Calculated properties

In experiments on Si0.5Ge0.5 (alloy, amorphous), the optical gap is 1.45 eV (film, hydrogenated a-Si,Ge:H, about 50 at.% Ge, glow discharge, Tauc plot).
Q: What does HSE06+D3 give for zinc blende GeSi in No. 216?
A: The calculated least direct gap is 2.86 eV, the calculated band gap with spin-orbit coupling is 0.99 eV, the density is 4.03 g/cm³ and the energy above competing phases is 16 meV/atom.

Task: estimate the r²SCAN+U result for BaFe(AsO4)2 in C2.
Answer: mean Bader charge (Ba) 1.70 e, mean Bader charge (Fe) 2.01 e, mean Bader charge (As) 2.78 e and mean Bader charge (O) -1.16 e

Q: What does r2SCAN meta-GGA give for trigonal Hf₂N₂Se in No. 164?
A: The rms displacement at 298 K (Hf, c) is 0.058 Å, the rms displacement at 298 K (Hf, perpendicular to c) is 0.055 Å, the rms displacement at 298 K (N, c) is 0.064 Å, the rms displacement at 298 K (N, perpendicular to c) is 0.065 Å, the rms displacement at 298 K (Se, c) is 0.068 Å and the rms displacement at 298 K (Se, perpendicular to c) is 0.075 Å.

Task: estimate the r2SCAN meta-GGA result for WFeB4 in P-6m2.
Answer: formation energy -0.18 eV/atom

Task: estimate the r2SCAN meta-GGA result for orthorhombic Tm₂Co₂Al in No. 71.
Answer: nearest neighbours (Co–Co) 2.27 Å, nearest neighbours (Co–Al) 2.54 Å and nearest neighbours (Tm–Co) 2.86 Å

Q: What does r²SCAN+rVV10 give for In2Al2GeTe4 in C2 (temperature: 300)?
A: The lattice thermal conductivity in its best direction at 300 K by the Boltzmann equation in r2SCAN is 4.89 W/(m K), the mean lattice thermal conductivity with one isotope of each element at 300 K by the Boltzmann equation in r2SCAN is 4.35 W/(m K), the share of the heat-carrying phonons' scattering that is by four-phonon collisions at 300 K by the Boltzmann equation in r2SCAN is 8.0 %, the free path beyond which half of the heat is carried at 300 K by the Boltzmann equation in r2SCAN is 110.0 nm, the lattice thermal conductivity along a at 300 K by the Boltzmann equation in r2SCAN is 4.71 W/(m K) and the lattice thermal conductivity along b at 300 K by the Boltzmann equation in r2SCAN is 3.80 W/(m K).

Task: estimate the r2SCAN meta-GGA result for orthorhombic LiCa₂TcN₄ in No. 31.
Answer: formation energy -0.86 eV/atom

Task: estimate the r²SCAN with HSE06 band edges result for Mn3Rh on amorphous Al2O3 (remark: a learned potential made the glass; doubtful).
Answer: hole barrier 3.99 eV

Q: What does r2SCAN meta-GGA give for BaPt4Zn9 in I4/mcm?
A: The formation energy is -0.54 eV/atom.

Q: What does r²SCAN+U+rVV10 give for monoclinic Mn₅CrO₁₂ in No. 12 (at 300 K)?
A: The cubic forces at classical thermal displacements percent of harmonic is 12 and the four phonon percent of heat carrying phonons scattering is 5.

Task: estimate the DFT (PBEsol) result for orthorhombic Co₃Pt₃Ni₂ in No. 69.
Answer: net magnetic moment 1.01 μB/atom

Task: estimate the HSE06 hybrid DFT result for a Ti-for-Hf substitution (Ti_Hf) in zircon-type hafnium silicate.
Answer: transition level above valence band (+1/0) 0.10 eV, transition level below conduction band (+1/0) 7.14 eV, transition level above valence band (0/-1) 3.79 eV, transition level below conduction band (0/-1) 3.45 eV, transition level above valence band (-1/-2) 6.37 eV and transition level below conduction band (-1/-2) 0.87 eV